{"compound": "a-O-Hf-Si-N (18.2 at.% Hf, 18.2 at.% Si and 18.2 at.% N, balance O)", "system": "Pt dopant on a Si site, mean over sites", "method": "HSE", "remark": "this method missed its lab check in oxides; a learned potential made the glass", "+1 → 0 charge transition level above the valence band top, atoms fixed in the relaxed structure of charge state +1 [eV]": 2.88, "energy separation from the vertical +1 → 0 level up to the conduction band edge [eV]": 1.54, "0 → -1 charge transition level above the valence band top, atoms fixed in the relaxed structure of charge state 0 [eV]": 2.39, "energy separation from the vertical 0 → -1 level up to the conduction band edge [eV]": 1.96, "-1 → 0 charge transition level above the valence band top, atoms fixed in the relaxed structure of charge state -1 [eV]": 0.43, "energy separation from the vertical -1 → 0 level up to the conduction band edge [eV]": 3.98}
{"compound": "amorphous La2Si2O7", "system": "Si vacancy, mean over sites", "method": "HSE", "remark": "this method missed its lab check; a learned potential made the glass", "-3 → -4 charge transition level above the valence band top, atoms fixed in the relaxed structure of charge state -3 [eV]": 4.28, "energy separation from the vertical -3 → -4 level up to the conduction band edge [eV]": 1.55, "-4 → -3 charge transition level above the valence band top, atoms fixed in the relaxed structure of charge state -4 [eV]": 0.90, "energy separation from the vertical -4 → -3 level up to the conduction band edge [eV]": 5.03}
{"compound": "a-O-Si (33.3 at.% Si, balance O)", "system": "Re dopant on a Si site, mean over sites", "method": "HSE", "remark": "this method missed its lab check; a learned potential made the glass; HSE06 spreads holes too much in silica", "+2 → +1 charge transition level above the valence band top, atoms fixed in the relaxed structure of charge state +2 [eV]": 2.38, "energy separation from the vertical +2 → +1 level up to the conduction band edge [eV]": 5.12, "+1 → 0 charge transition level above the valence band top, atoms fixed in the relaxed structure of charge state +1 [eV]": 4.95, "energy separation from the vertical +1 → 0 level up to the conduction band edge [eV]": 2.54, "0 → +1 charge transition level above the valence band top, atoms fixed in the relaxed structure of charge state 0 [eV]": 2.07, "energy separation from the vertical 0 → +1 level up to the conduction band edge [eV]": 5.43}
{"compound": "a-O-Zr (33.3 at.% Zr, balance O)", "system": "electrons trapped by the film itself, mean over sites", "method": "HSE", "remark": "this method missed its lab check; a learned potential made the glass; only 3 of 6 sites gave a value; often inside a band", "-1 → -2 charge transition level above the valence band top, atoms fixed in the relaxed structure of charge state -1 [eV]": 5.50, "energy separation from the vertical -1 → -2 level up to the conduction band edge [eV]": -0.21}
{"compound": "a-Al-N (50 at.% N, balance Al)", "system": "Hf dopant on an Al site, mean over sites", "method": "HSE", "remark": "this method missed its lab check in oxides; a learned potential made the glass; only 1 of 6 sites gave a value", "0 → -1 charge transition level above the valence band top, atoms fixed in the relaxed structure of charge state 0 [eV]": 3.99, "energy separation from the vertical 0 → -1 level up to the conduction band edge [eV]": -0.38}
{"compound": "amorphous La2Hf2O7", "system": "Ge on Hf's site, mean over sites", "method": "HSE", "remark": "this method missed its lab check; a learned potential made the glass", "+1 → 0 charge transition level above the valence band top, atoms fixed in the relaxed structure of charge state +1 [eV]": 2.58, "energy separation from the vertical +1 → 0 level up to the conduction band edge [eV]": 2.75, "-1 → 0 charge transition level above the valence band top, atoms fixed in the relaxed structure of charge state -1 [eV]": 1.66, "energy separation from the vertical -1 → 0 level up to the conduction band edge [eV]": 3.65, "-1 → -2 charge transition level above the valence band top, atoms fixed in the relaxed structure of charge state -1 [eV]": 4.56, "energy separation from the vertical -1 → -2 level up to the conduction band edge [eV]": 0.76}
{"compound": "a-O-In (40 at.% In, balance O)", "system": "Fe dopant on an In site, mean over sites", "method": "HSE", "remark": "this method missed its lab check; a learned potential made the glass", "+1 → 0 charge transition level above the valence band top, atoms fixed in the relaxed structure of charge state +1 [eV]": 2.30, "energy separation from the vertical +1 → 0 level up to the conduction band edge [eV]": -0.14, "-1 → 0 charge transition level above the valence band top, atoms fixed in the relaxed structure of charge state -1 [eV]": 1.93, "energy separation from the vertical -1 → 0 level up to the conduction band edge [eV]": 0.18}
{"compound": "amorphous LaAlO3", "system": "V on Al's site, mean over sites", "method": "HSE", "remark": "this method missed its lab check; a learned potential made the glass", "+2 → +1 charge transition level above the valence band top, atoms fixed in the relaxed structure of charge state +2 [eV]": 3.20, "energy separation from the vertical +2 → +1 level up to the conduction band edge [eV]": 2.07, "+1 → +2 charge transition level above the valence band top, atoms fixed in the relaxed structure of charge state +1 [eV]": 0.33, "energy separation from the vertical +1 → +2 level up to the conduction band edge [eV]": 4.94, "+1 → 0 charge transition level above the valence band top, atoms fixed in the relaxed structure of charge state +1 [eV]": 4.36, "energy separation from the vertical +1 → 0 level up to the conduction band edge [eV]": 0.91}
{"compound": "amorphous Al2O3", "system": "V on Al's site, mean over sites", "method": "HSE", "remark": "this method missed its lab check; a learned potential made the glass", "-1 → 0 charge transition level above the valence band top, atoms fixed in the relaxed structure of charge state -1 [eV]": 3.21, "energy separation from the vertical -1 → 0 level up to the conduction band edge [eV]": 2.25}
{"compound": "a-O-Ga (40 at.% Ga, balance O)", "system": "Pt dopant on a Ga site, mean over sites", "method": "HSE", "remark": "this method missed its lab check; a learned potential made the glass", "0 → +1 charge transition level above the valence band top, atoms fixed in the relaxed structure of charge state 0 [eV]": 0.47, "energy separation from the vertical 0 → +1 level up to the conduction band edge [eV]": 3.28, "-1 → 0 charge transition level above the valence band top, atoms fixed in the relaxed structure of charge state -1 [eV]": 1.31, "energy separation from the vertical -1 → 0 level up to the conduction band edge [eV]": 2.44, "-2 → -1 charge transition level above the valence band top, atoms fixed in the relaxed structure of charge state -2 [eV]": 1.67, "energy separation from the vertical -2 → -1 level up to the conduction band edge [eV]": 2.08}
{"compound": "a-O-Hf (33.3 at.% Hf, balance O)", "system": "Te dopant on a Hf site, mean over sites", "method": "HSE", "remark": "this method missed its lab check; a learned potential made the glass", "0 → +1 charge transition level above the valence band top, atoms fixed in the relaxed structure of charge state 0 [eV]": 0.49, "energy separation from the vertical 0 → +1 level up to the conduction band edge [eV]": 5.13, "-1 → 0 charge transition level above the valence band top, atoms fixed in the relaxed structure of charge state -1 [eV]": 2.15, "energy separation from the vertical -1 → 0 level up to the conduction band edge [eV]": 3.47}
{"compound": "a-Si-N-O (40 at.% N and 20 at.% O, balance Si)", "system": "Sn dopant on a Si site, mean over sites", "method": "HSE", "remark": "this method missed its lab check in oxides; a learned potential made the glass; often inside a band", "0 → -1 charge transition level above the valence band top, atoms fixed in the relaxed structure of charge state 0 [eV]": 4.70, "energy separation from the vertical 0 → -1 level up to the conduction band edge [eV]": -0.02, "-1 → -2 charge transition level above the valence band top, atoms fixed in the relaxed structure of charge state -1 [eV]": 4.76, "energy separation from the vertical -1 → -2 level up to the conduction band edge [eV]": -0.08}
{"compound": "a-O-Ti (33.3 at.% Ti, balance O)", "system": "Ir dopant on a Ti site, mean over sites", "method": "HSE", "remark": "this method missed its lab check; a learned potential made the glass; only 2 of 6 sites gave a value", "-2 → -3 charge transition level above the valence band top, atoms fixed in the relaxed structure of charge state -2 [eV]": 4.14, "energy separation from the vertical -2 → -3 level up to the conduction band edge [eV]": 0.11}
{"compound": "a-O-La (40 at.% La, balance O)", "system": "interstitial Mg atom, mean over sites", "method": "HSE", "remark": "this method missed its lab check; a learned potential made the glass", "+1 → +2 charge transition level above the valence band top, atoms fixed in the relaxed structure of charge state +1 [eV]": 2.64, "energy separation from the vertical +1 → +2 level up to the conduction band edge [eV]": 2.12, "0 → +1 charge transition level above the valence band top, atoms fixed in the relaxed structure of charge state 0 [eV]": 2.95, "energy separation from the vertical 0 → +1 level up to the conduction band edge [eV]": 1.77}
{"compound": "amorphous Si3N4", "system": "interstitial Ca, mean over sites", "method": "HSE", "remark": "this method missed its lab check in oxides; a learned potential made the glass; only 2 of 6 sites gave a value", "0 → +1 charge transition level above the valence band top, atoms fixed in the relaxed structure of charge state 0 [eV]": 0.77, "energy separation from the vertical 0 → +1 level up to the conduction band edge [eV]": 3.40}
{"compound": "amorphous Ta2O5", "system": "V on Ta's site, mean over sites", "method": "HSE", "remark": "this method missed its lab check; a learned potential made the glass", "-1 → -2 charge transition level above the valence band top, atoms fixed in the relaxed structure of charge state -1 [eV]": 4.51, "energy separation from the vertical -1 → -2 level up to the conduction band edge [eV]": 0.37, "-2 → -1 charge transition level above the valence band top, atoms fixed in the relaxed structure of charge state -2 [eV]": 2.15, "energy separation from the vertical -2 → -1 level up to the conduction band edge [eV]": 2.74, "-3 → -2 charge transition level above the valence band top, atoms fixed in the relaxed structure of charge state -3 [eV]": 3.91, "energy separation from the vertical -3 → -2 level up to the conduction band edge [eV]": 0.98}
{"compound": "a-O-Zr-Si (16.7 at.% Zr and 16.7 at.% Si, balance O)", "system": "C dopant on an O site, mean over sites", "method": "HSE", "remark": "this method missed its lab check; a learned potential made the glass", "+2 → +1 charge transition level above the valence band top, atoms fixed in the relaxed structure of charge state +2 [eV]": 4.26, "energy separation from the vertical +2 → +1 level up to the conduction band edge [eV]": 1.33, "+1 → +2 charge transition level above the valence band top, atoms fixed in the relaxed structure of charge state +1 [eV]": 1.22, "energy separation from the vertical +1 → +2 level up to the conduction band edge [eV]": 4.35, "+1 → 0 charge transition level above the valence band top, atoms fixed in the relaxed structure of charge state +1 [eV]": 4.76, "energy separation from the vertical +1 → 0 level up to the conduction band edge [eV]": 0.81}